First-principles data

Formula  Symmetry  Method  Result
rhombohedral Cu3 Ni2 Pt1  R-3m  r2SCAN  site moments (Pt) 0.06 μB
monoclinic Cr1 K3 Pu2 Te6  C2/m  r2SCAN+rVV10  site moments (Cr) 3.34 μB; site moments (Pu) 4.96 μB
orthorhombic In1 Mn5 Ti6  Immm  r2SCAN  site moments (In) -0.05 μB
hexagonal Ir1 Mg2 Ni3  P6_3/mmc  r2SCAN  site moments (Ni) 0.44 μB; site moments (Ir) 0.26 μB
triclinic Cs1 Ni1 O8 Os2  P-1  r2SCAN+U  site moments (Ni) -1.58 μB; site moments (Os) 0.46 μB
monoclinic Ge2 O6 V1  C2/c  r2SCAN+U  site moments (V) 0.80 μB
BaCaCrF7  P21/c  r2SCAN+U  site moments (Cr) 2.39 μB
monoclinic Br6 Cr1 Na1 Tl2  P2_1/c  r2SCAN+U+rVV10  site moments (Cr) 2.90 μB
cubic Mn1 Rh1 Ru1 V1  F-43m  r2SCAN  site moments (V) 0.35 μB; site moments (Mn) 3.81 μB; site moments (Ru) 0.24 μB; site moments (Rh) 0.43 μB
orthorhombic O4 V1 W1  Pna2_1  r2SCAN+U  site moments (V) 1.52 μB; site moments (W) 0.50 μB
tetragonal Mg1 Ru2 Sn1  P4/mmm  r2SCAN  site moments (Ru) 0.20 μB
tetragonal Au1 Ca2 Y1  P4mm  r2SCAN  site moments (Y) 0.05 μB